Calculated properties

Calculations on monoclinic C2 Sc1 Ta2 (C2/c) with r²SCAN yield a reflectivity (450 nm) of 41 %, a reflectivity (550 nm) of 46 %, a reflectivity (633 nm) of 51 % and a reflectivity (650 nm) of 52 %. With rVV10, we obtain for AcF2I (P-3m1) (-1.6% uniaxial strain along [1-100]) (remark: without LO-TO splitting) a highest-frequency Γ mode without LO–TO splitting of 334 1/cm. Calculations on monoclinic Ag3 K3 Se8 Ta2 (C2/c) with r²SCAN+rVV10 yield a bulk elastic modulus of 20 GPa. With r²SCAN, we obtain for monoclinic Cu1 O8 W2 Yb1 (P2/c) a width of the photon-energy range with hyperbolic dispersion of 0.00 eV and a ⟨ε<sub>2</sub>^inter⟩ (800–2500 nm) of 0.45. With r²SCAN, we obtain for tetragonal Bi1 Ta1 Ti2 (P4/mmm) a second-order elastic constant C<sub>11</sub> of 210 GPa, a second-order elastic constant C<sub>12</sub> of 104 GPa, a second-order elastic constant C<sub>13</sub> of 79.8 GPa, a second-order elastic constant C<sub>33</sub> of 234 GPa, a second-order elastic constant C<sub>44</sub> of 71.8 GPa and a second-order elastic constant C<sub>66</sub> of 69.2 GPa. With r²SCAN, we obtain for rhombohedral Be1 S4 Zn3 (R3m) a calculated Kane energy E<sub>P</sub> of the lowest direct interband transition of 6.94 eV. With r²SCAN+rVV10, we obtain for trigonal Br6 K1 Pu1 Rb1 (P-31c) a calculated minimum direct band gap of 1.03 eV and a calculated E<sub>gap</sub> with SO coupling of 1.05 eV. Calculations on rutile SnO2 (P42/mnm) (-4.5% uniaxial strain along [110]) with r²SCAN yield an energy relative to the unstrained structure of 31.21 meV atom⁻¹ and a uniaxial normal stress (compression negative) of -18.32 GPa. Calculations on Ag2ZnIn2S5 (Cm) with HSE06 yield a calculated minimum direct band gap of 1.26 eV, a mass density of 4.70 g/cm^3 and a signed distance to the hull of all other phases (positive above) of 21 meV atom⁻¹. With r²SCAN, we obtain for SrZn2Ga5 (Immm) (remark: metallic, and in good metals electrons carry most of the heat) a B/G of 1.89, a P-wave velocity V<sub>P</sub> of 4.10 km s⁻¹, a transverse wave speed c<sub>T</sub> of 2.29 km s⁻¹, a Debye velocity of 2.55 km s⁻¹, a Debye temp. of 282 K and a κ<sub>L</sub>,min of 0.67 W/mK. Calculations on orthorhombic Ag1 Fr1 Mg1 S2 (Cmme) with r²SCAN+rVV10 yield an average Bader charge of Fr of 0.83 e, an average Bader charge of Ag of 0.23 e, an average Bader charge of Mg of 1.66 e and an average Bader charge of S of -1.36 e. Calculations on L11 PdAg with the RPA on the volume (on r²SCAN's orbitals) yield a V<sub>RPA</sub> of 15.87 Å3/atom. With r²SCAN, we obtain for orthorhombic K2 O4 Te1 (Fddd) a calculated lowest direct energy gap with spin–orbit effects of 3.55 eV. With rev-vdW-DF2, we obtain for monoclinic Au1 Cu2 Pd1 Pt1 (Cm) (at a pressure of 5 GPa) a density of states within about 0.2 eV of the Fermi energy of 0.431 states/eV per atom. Calculations on monoclinic F5 Pd1 Sr1 (C2/c) with r²SCAN and HSE06 yield a static dielectric constant of 6. With PET-OMat-S (machine-learned potential), we obtain for trigonal O6 Se1 Sn1 Sr1 (P312) a stiffness matrix element C44 of 36.54 GPa, a Voigt-Reuss-Hill Poisson ratio ν<sub>VRH</sub> of 0.287, a speed of sound (longitudinal, polycrystalline) of 5.544 km s⁻¹, a speed of sound (shear waves, polycrystal) of 3.030 km s⁻¹ and a Debye temperature (elastic) of 415.4 K.